DFT results

r²SCAN run on monoclinic Ga8Si3GeO4 (C2) finished: volume of the conventional unit cell = 534.3 Å³, number of formula units Z = 2
r2SCAN+rVV10 run on CaNiN (P42/mmc) finished: volume of the conventional unit cell = 86.64 Å³, number of formula units Z = 2
PBEsol run on orthorhombic Ti4CN3 (Cmmm) finished: volume of the conventional unit cell = 151.5 Å³, number of formula units Z = 2, volume per atom = 9.471 Å³
r2SCAN+rVV10 run on monoclinic Ba2Bi2O2Te3 (C2/m) finished: volume of the conventional unit cell = 539.5 Å³, number of atoms in the cell = 18
PBEsol run on LuPt5 (P6/mmm) finished: volume of the conventional unit cell (6 atoms) = 105.2 Å³
PBEsol run on tetragonal KLiSe (P4/nmm) finished: volume of the conventional unit cell (6 atoms) = 142.8 Å³, volume per atom = 23.80 Å³
r²SCAN run on tetragonal LiCa2CuO4 (P4/mmm) finished: volume of the conventional unit cell (Z = 1) = 91.87 Å³
MACE-MPA-0 (machine-learned potential) run on monoclinic InGa6As4Sb3 (Cm) finished: volume of the conventional unit cell = 758.2 Å³, number of formula units Z = 2
LDA run on cubic Co3Ge (Pm-3m) (remark: doubtful) finished: volume of the conventional unit cell (Z = 1) = 41.97 Å³
optB88-vdW run on PbBi2Te4 (I-4m2) finished: volume of the conventional unit cell (14 atoms) = 526.6 Å³
r²SCAN run on cubic LaAgAu4 (F-43m) finished: volume of the conventional unit cell (Z = 4) = 491.5 Å³
r²SCAN run on α-strontium metatantalate finished: volume of the conventional unit cell (36 atoms) = 474.5 Å³